DFT results

Formula, Symmetry, Case, Theory, Remark, Result
amorphous Ga40O60, -, P_O, HSE06, this method missed its lab check; a learned potential made the glass, "σ of the vertical level E − EV over sites, q = 0 → +1 0.52 eV; σ of the vertical level E − EV over sites, q = -1 → 0 0.11 eV"
La substituting for Ni at the NiSi2(001)/Si(001) interface, -, incorporated dose: 0.84x10^14 at/cm2, r2SCAN, another sort of site lies lower; the Fermi level reaches a band edge; an idealized interface; this method failed its lab check, "n-type SBH modulation by the interfacial dopant, relative to the undoped contact -0.21 eV"
KGdHgSe3, Cmcm, -, r2SCAN+rVV10, -, maximum local spin magnetic moment μ_spin within a sphere 6.98 Bohr magnetons; total energy of the lowest non-AM ordering minus that of the lowest AM ordering -1.0 meV per magnetic atom
Co7Ni2Cu, P3m1, "Mn_Co (site 5 of 7), 3.57% Mn doping", PBEsol, -, electronic DOS in a window of about ±0.4 eV centered on the Fermi energy 1.013 states/eV per atom; spin polarisation in the vicinity of the Fermi level -45.80 %; total spin magnetic moment of the cell 50.39 Bohr magnetons; highest spin moment of any atom 2.418 Bohr magnetons
ZrWGe, Pnma, -, r2SCAN, -, main component Vzz of the EFG tensor at Ge -2.41 ×10²¹ V/m²; ηQ(Ge) 0.54; magnitude of e²qQ/h at the Ge site 11.4 MHz; max. NQR freq. (Ge) 1.86 MHz
K4Nb8SiO18(PO4)4, P-4m2, "F_O, 2g site at (0, 0.5, 0.75), under growth conditions most favorable to the defect", r2SCAN with HSE06 band edges, "further charges may be stable; By its imaginary polar vibration the perfect crystal would distort at 0 K, and these numbers are for the undistorted form", formation energy in the +1 charge state with the Fermi level at the valence band maximum -3.23 eV
Zn2GaSbO6, R3, -, r2SCAN, signs depend on the cell's orientation, frequency-doubling coefficient d31 1.19 pm/V; frequency-doubling coefficient d11 0.64 pm/V; frequency-doubling coefficient d22 0.53 pm/V; frequency-doubling coefficient d33 -0.19 pm/V
C16H12O2, P21, -, r2SCAN+rVV10, -, "hole mass mh at 5 degrees from [10−1] 14 m_0; hole mass mh at 24 degrees from [101] 33 m_0; m*h,b 36 m_0"
Si2Te, Cmcm, -, r2SCAN+rVV10, -, vibrational free energy F_vib at T = 50 K 45 meV/atom; vibrational free energy F_vib at T = 100 K 41 meV/atom; vibrational free energy F_vib at T = 200 K 24 meV/atom; vibrational free energy F_vib at T = 298 K -2 meV/atom; vibrational free energy F_vib at T = 600 K -122 meV/atom; vibrational free energy F_vib at T = 1000 K -339 meV/atom
NaCuCoSe2, P3m1, -, r2SCAN, -, bulk modulus K 45 GPa
Pu (plutonium), Fddd, -, HISS, doubtful: it relaxed to a cell whose proportions differ from the given one's by over 8%, electronic DOS in a window of about ±0.2 eV centered on the Fermi energy 0.457 states/eV per atom; ⟨vF⟩ 3.788 10⁵ m/s
Mg2La3Pt2AuIn, Amm2, "neutral La interstitial, 36-atom cell, from the pure elements", HSE06, doubtful: it includes the strain energy of another functional's geometry, formation enthalpy 3.1 eV
CaH2Br2, P-1, -, r2SCAN, -, CBM effective mass 2.30 m_0
Cd2(SO4)(OH)2, C2/c, "V_Cd, Δμ at the growth limit of lowest defect ΔHf", r2SCAN with HSE06 band edges, -, defect formation enthalpy with the Fermi energy at midgap 3.05 eV
CuMgInTe3, Cm, -, "AMSET without the carriers' screening of phonons (r2SCAN's bands fitted to HSE06's, with spin-orbit coupling)", -, "Fröhlich scattering fraction for holes in the impurity-free crystal at 600 K 94 %; AMSET peak σS² along the most favorable axis divided by σS² along the least favorable axis at equal p-type doping and 600 K 2.9; (S²σ)_max for hole doping along the highest-PF axis (AMSET, T = 600 K) 28.2 μW/(cm K²); p-type conductivity at p = 10¹⁹ cm⁻³ and 600 K (AMSET) 41 S/cm; μp from AMSET at 600 K and 10¹⁹ holes/cm³ 26 cm² V⁻¹ s⁻¹"
Cu2MgSnTe4, I-42m, Sn vacancy, r2SCAN+rVV10 with HSE06 band edges, -, number of unpaired electrons (q = +2) 0.00; number of unpaired electrons (q = +1) 1; number of unpaired electrons (q = 0) 0.00; number of unpaired electrons (q = -2) 2; number of unpaired electrons (q = -3) 1
Zr2CN, Fd-3m, -, r2SCAN, -, ρ 6.88 g/cm^3; energy relative to the most stable decomposition products 8 meV/atom; energy of cohesion 7.47 eV atom⁻¹; DOS at the Fermi level 0.25 per eV per atom
SrY2O4 (strontium yttrium oxide), Cmcm, p-type conduction, HSE06 + SOC, -, Seebeck coefficient S at T = 600 K and doping concentration 1e+18 cm⁻³ 785 μV/K; Seebeck coefficient S at T = 600 K and doping concentration 1e+19 cm⁻³ 587 μV/K; Seebeck coefficient S at T = 600 K and doping concentration 1e+20 cm⁻³ 390 μV/K; Seebeck coefficient S at T = 600 K and doping concentration 1e+21 cm⁻³ 199 μV/K
AgPtO2, P2/m, -, r2SCAN shifted to the HSE06 gap, -, computed excess of the optical onset over the energy gap 0.30 eV; direct absorption onset at α = 10 μm⁻¹ 2.60 eV; absorption coefficient at 589 nm from direct transitions 3.8 per μm; limiting efficiency of a 0.5-micrometre-thick solar cell based on the direct absorption spectrum 19.2 %
Nb6PtGa, Pm-3, -, r2SCAN, -, cell volume per atom 17 Å³ per atom
ZnFeSiO4, Cmcm, -, HSE06, -, computed minimum direct energy gap 2.53 eV
MoMn2Pd9, P4/mmm, -, r2SCAN, -, average volume of molybdenum atoms by Bader partitioning 13.2 Å³; average volume of manganese atoms by Bader partitioning 11.1 Å³; average volume of palladium atoms by Bader partitioning 15.9 Å³
In2Se (indium(I) selenide), P63/mmc, -, r2SCAN+rVV10, -, In 5s PDOS at EF (states/eV/In atom) 0.068; In 5p PDOS at EF (states/eV/In atom) 0.28; Se 4p PDOS at EF (states/eV/Se atom) 0.098
Sm3RuO7, Amm2, for T = 300 K, r2SCAN, -, frequency below which phonons contribute 50% of κL in 100 nm grains 62 cm^-1; frequency below which phonons contribute 90% of κL in 100 nm grains 271 cm^-1
MnCu7, C2/m, -, r2SCAN+DMFT at 600 K with a fixed double counting, -, sensitivity of the electrical resistivity to a factor-of-ten decrease in the assumed scattering rate 14 %; DMFT-calculated S²/ρ in the PM phase at 600 K 10.8 μW/(cm K²); κe(600 K) from paramagnetic DMFT 22.0 W/m-K
ordered Sr0.5Ca0.5B6, Fm-3m, -, r2SCAN, -, main component Vzz of the EFG tensor at Sr 0.00 ×10²¹ V/m²; main component Vzz of the EFG tensor at Ca 0.00 ×10²¹ V/m²; main component Vzz of the EFG tensor at B -1.16 ×10²¹ V/m²; ηQ(B) 0.04; magnitude of e²qQ/h at the B site 1.14 MHz; max. NQR freq. (B) 0.571 MHz
P42/mnm GeO2(110) on C2/m Ga4GeO8(001), -, -, r2SCAN+rVV10 with HSE06 band edges, -, valence band offset ΔEv (positive if lower in the substrate) 0.459 eV; conduction band offset ΔEc (positive if lower in the substrate) -0.0391 eV
La2ScVS6, P21/c, -, r2SCAN, -, vibrational free energy F_vib at T = 50 K 36 meV/atom; vibrational free energy F_vib at T = 100 K 33 meV/atom; vibrational free energy F_vib at T = 200 K 17 meV/atom; vibrational free energy F_vib at T = 298 K -10 meV/atom; vibrational free energy F_vib at T = 600 K -133 meV/atom; vibrational free energy F_vib at T = 1000 K -356 meV/atom
Ca2BN2H, Pnma, p-type conduction, r2SCAN + SOC, -, (S²σ/τ)_max at T = 600 K 24 ×10¹⁰ W/(m K² s); (S²σ/τ)_max at T = 900 K 32 ×10¹⁰ W/(m K² s)
NbFe2Ni9, P4/mmm, -, r2SCAN, -, average partial charge on niobium by Bader partitioning 1.27 e; average partial charge on iron by Bader partitioning 0.54 e; average partial charge on nickel by Bader partitioning -0.26 e
SrPtZnGa2, I-4m2, -, r2SCAN, -, optical reflectivity R at 450 nm 46 %; optical reflectivity R at 550 nm 57 %; optical reflectivity R at 633 nm 65 %; optical reflectivity R at 650 nm 66 %
Ce8MnS17, C2/m, -, r2SCAN, -, average volume of cerium atoms by Bader partitioning 18.2 Å³; average volume of manganese atoms by Bader partitioning 9.8 Å³; average volume of sulfur atoms by Bader partitioning 25.6 Å³